Task: estimate the r²SCAN result for the (221) surface of epsilon-FeSi in P213.
Answer: surface energy σ 2.26 J/m^2

Task: estimate the r²SCAN result for the (211) face of ZnGa$_{6}$GeP$_{8}$ in P$\bar{4}$2m.
Answer: surface energy σ 1.02 J/m^2

Task: estimate the r2SCAN+U result for the (311) face of RbAgNiF$_{6}$ in F$\bar{4}$3m (remark: may be polar).
Answer: surface energy σ 0.60 J/m^2

Task: estimate the r²SCAN result for the (10$\bar{1}$) face of Mg$_{2}$NiGe$_{2}$ in C2/m (treated as non-magnetic).
Answer: surface energy σ 0.98 J/m^2

Task: estimate the HSE result for the (100) face of Rb$_{4}$KF$_{5}$ in I4/m (8.8 Å slab).
Answer: surface energy σ 0.24 J/m^2

Q: What does r²SCAN give for the (111) face of L12 ZrPt$_{3}$ in Pm$\bar{3}$m (9.2 Å slab)?
A: The surface energy σ is 1.89 J/m^2.

Q: What does r²SCAN give for the (001) face of In$_{5}$As$_{3}$S$_{3}$ in Cm (remark: may be polar)?
A: The surface energy σ is 0.61 J/m^2.

Task: estimate the r²SCAN result for the (111) face of ZrVSi in P4/nmm.
Answer: surface energy σ 2.32 J/m^2